First-principles data

formula	space group	system	theory	remark	result
RhO2 on InAlP2(001)	-	-	r2SCAN with HSE06 band edges	this method failed its lab check	electron barrier 1.81 eV; hole barrier 0.43 eV
MoTi4Ba5O15	Cmmm, orthorhombic	-	HSE06 hybrid DFT	-	sizes of the largest moments within atomic spheres (Mo) 1.01 μB
Pd3ZnIn3	R-3m	-	r2SCAN meta-GGA	-	mean Bader charge (Pd) -0.66 e; mean Bader charge (Zn) 0.37 e; mean Bader charge (In) 0.54 e
Mo2Fe3O9	P21, monoclinic	-	r2SCAN+U	-	bulk modulus 158 GPa
Bi2YLa3	P-4m2, tetragonal	-	r2SCAN+rVV10	-	mean Bader basin volume (La) 28.8 Å³; mean Bader basin volume (Y) 25.7 Å³; mean Bader basin volume (Bi) 44.6 Å³
AgBSe2	C2/c, monoclinic	-	r2SCAN meta-GGA	-	volume 19.1 Å³/atom
ordered Ag2Al0.5Ga0.5	Pmc21, orthorhombic	-	r2SCAN+SOC	-	density of states within about 0.4 eV of the Fermi level 0.223 states/eV per atom
(100) PtLa2BaO5 surface	P4/mbm, tetragonal	La termination above 2 O	r2SCAN meta-GGA	The ionisation energy lies outside the usual range, so it may be wrong	surface energy 1.42 J/m2
Sc4SbAsSe2	P2/m, monoclinic	-	r2SCAN meta-GGA	-	elastic constant (C11) 146 GPa; elastic constant (C12) 41.8 GPa; elastic constant (C13) 54.4 GPa; elastic constant (C22) 147 GPa; elastic constant (C23) 55.7 GPa; elastic constant (C33) 135 GPa
AgPt4Pd4	I4/mmm, tetragonal	-	r2SCAN meta-GGA	-	plasma frequency 5.60 eV; rms Fermi velocity 3.79 ×10⁵ m/s; resistivity times mean free path 7.14 ×10⁻¹⁶ Ω m²; lowest plasma frequency 5.58 eV; highest plasma frequency 5.65 eV; resistivity times mean free path along best axis 7.10 ×10⁻¹⁶ Ω m²
TiGd2O5	Pnma, orthorhombic	-	r2SCAN meta-GGA	-	bulk modulus 134 GPa
Cu2Cs2Sb2Se5	P-1, triclinic	-	r2SCAN+rVV10	-	electron mass (at 25° from the normal to the bc plane) 0.87 m_e; electron mass (at 20° from [101]) 1.0 m_e; electron mass (at 8° from b) 3.5 m_e
double perovskite WCa3O6	-	-	r2SCANh	-	magnetic moment 0.00 μB/atom
Ni14CoMn	Amm2, orthorhombic	-	r2SCAN+SOC	-	orbital moments (spins along b, Co) 0.074 μB
RhNaCs2Cl6	P-3m1, trigonal	-	r2SCAN meta-GGA	-	lowest optical phonon at the zone centre (negative if imaginary) 42.82 cm⁻¹; mean electronic relative permittivity 2.859; long-wavelength refractive index (mean over directions) 1.691; birefringence (extraordinary less ordinary index) -0.045
YbNaSiO4	Pnma, orthorhombic	at 600 kelvin	r2SCAN meta-GGA	-	frequency below which heat is carried in 100 nm grains (50%) 69 cm-1; frequency below which heat is carried in 100 nm grains (90%) 220 cm-1
GaInBP3	P3m1, trigonal	-1% [0001] uniaxial strain	PET-OMat-S+D3(BJ) (machine-learned potential)	-	volume 18.7 Å³/atom
(0001) V3PaO6 surface	R3, rhombohedral	-	r2SCAN+rVV10	may be polar	surface energy 1.70 J/m2
USrK2Cl8	P2/m, monoclinic	-	r2SCAN+U	-	distance to the next valence band of its spin 0.05 eV; distance to the valence top of the other spin 0.45 eV
h-BN	-	substitutional Be on the B site adjacent to B on the N site (Be_B–B_N)	HSE06 hybrid DFT	-	binding energy (positive if they attract) (Fermi level at mid-gap) 0.13 eV; binding energy (positive if they attract) (Fermi level at the conduction band's bottom) -1.93 eV; binding energy (positive if they attract) (between neutral defects) 2.22 eV
Al2FeLaO6	P4/mmm, tetragonal	-	DFT (PBEsol)	not the ground state	magnetic moment 0.50 μB/atom
zinc-blende BeS	F-43m, cubic	-	r2SCAN meta-GGA	-	mean linear thermal expansion (1000 K) 9.7 ppm/K; mean linear thermal expansion (1300 K) 9.9 ppm/K
Ag2ZnSnS4	I-4	Al on Zn's site, in the growth that favours it most	r2SCAN with HSE06 band edges	-	formation energy with Fermi level in mid gap 0.11 eV
ZnPd2Zr2	P4/mbm, tetragonal	-	r2SCAN meta-GGA	-	quadrupole coupling size (Pd) 166 MHz; highest NQR line (Pd) 49.7 MHz; field gradient Vzz (Zn) 3.77 ×10²¹ V/m²; field gradient's asymmetry (Zn) 0.00; quadrupole coupling size (Zn) 11.1 MHz; highest NQR line (Zn) 3.34 MHz